HSEsol run on Mg8Cd23GeSe32 [P-42m, no. 111] finished: unit cell volume = 1759 Å³, number of atoms in the cell = 64, volume per atom = 27.48 Å³
PET-OMAD-S (machine-learned potential) run on alpha-Sc finished: unit cell volume = 47.26 Å³, number of atoms in the cell = 2
r²SCAN+rVV10 run on ScPtP [F-43m, no. 216] finished: unit cell volume (Z = 4) = 214.6 Å³, volume per atom = 17.88 Å³
PET-OMat-S (machine-learned potential) run on CoAsP [P2_1, no. 4] finished: unit cell volume (12 atoms) = 173.0 Å³